First-principles data

Calculations on Ni4Sb3Se5 (R3) with r2SCAN meta-GGA yield a nearest-neighbour Ni–Se distance of 2.44 Å and a nearest-neighbour Ni–Sb distance of 2.55 Å.
With r2SCAN meta-GGA, we obtain for CoNi2InC (P4/mmm, no. 123) a nearest-neighbour Co–C distance of 1.90 Å, a nearest-neighbour Ni–C distance of 1.93 Å and a nearest-neighbour Ni–In distance of 2.71 Å.
With r2SCAN meta-GGA, we obtain for Pd7GaGe2 (I4/mmm) a nearest-neighbour Pd–Ge distance of 2.48 Å, a nearest-neighbour Pd–Ga distance of 2.75 Å and a nearest-neighbour spacing d(Pd–Pd) of 2.75 Å.
Calculations on La15Y4Sc (P4/mmm) with r2SCAN meta-GGA yield a nearest-neighbour spacing d(La–La) of 3.68 Å, a nearest-neighbour La–Sc distance of 3.68 Å and a nearest-neighbour La–Y distance of 3.73 Å.
Calculations on TlIn5S7 (P21/m) with r2SCAN meta-GGA yield a nearest-neighbour In–S distance of 2.52 Å and a nearest-neighbour Tl–S distance of 3.11 Å.
With r2SCAN+rVV10, we obtain for LaAcCuSe4 (P21/m, no. 11) a nearest-neighbour Cu–Se distance of 2.38 Å, a nearest-neighbour La–Se distance of 3.00 Å and a nearest-neighbour Ac–Se distance of 3.09 Å.
Calculations on Fe7(HPO4)4(PO4)2 (P-1, no. 2) with r2SCAN+U yield a nearest-neighbour H–O distance of 1.00 Å, a nearest-neighbour P–O distance of 1.49 Å and a nearest-neighbour Fe–O distance of 1.99 Å.
With r2SCAN+rVV10, we obtain for Pm2GeCl2 (R-3m, no. 166) a nearest-neighbour Pm–Cl distance of 2.88 Å and a nearest-neighbour Pm–Ge distance of 2.94 Å.
Calculations on Zr6SnSb (Amm2, no. 38) with r2SCAN meta-GGA yield a nearest-neighbour spacing d(Zr–Zr) of 2.97 Å, a nearest-neighbour Zr–Sb distance of 3.01 Å and a nearest-neighbour Zr–Sn distance of 3.01 Å.
With r2SCAN meta-GGA, we obtain for WMn8Ru3 (P3m1) a nearest-neighbour spacing d(Mn–Mn) of 2.28 Å, a nearest-neighbour Mn–Ru distance of 2.74 Å and a nearest-neighbour W–Ru distance of 2.75 Å.
Calculations on YMg3Cu2 (P63/mmc, no. 194) with r2SCAN meta-GGA yield a nearest-neighbour Mg–Cu distance of 2.73 Å, a nearest-neighbour spacing d(Mg–Mg) of 2.88 Å and a nearest-neighbour Y–Cu distance of 3.02 Å.
Calculations on Cd(VO)2(PO4)2 (P21/c, no. 14) with r2SCAN+U yield a nearest-neighbour P–O distance of 1.52 Å, a nearest-neighbour V–O distance of 1.61 Å and a nearest-neighbour Cd–O distance of 2.22 Å.